DFT (r2SCAN) run on Ni1 Pt1 Zr2 [P21/m, No. 11] finished: Zr 4d PDOS per atom integrated over occupied states = 3.0, occupied Zr 4d band center relative to the Fermi level = -2.50 eV, Ni 3d PDOS per atom integrated over occupied states = 8.8, occupied Ni 3d band center relative to the Fermi level = -2.16 eV, Pt 5d PDOS per atom integrated over occupied states = 8.8, occupied Pt 5d band center relative to the Fermi level = -4.39 eV
hybrid DFT (HSE06) run on Li1 O1 S1 Sc1 [P21/c, No. 14] finished: calculated Eg = 3.94 eV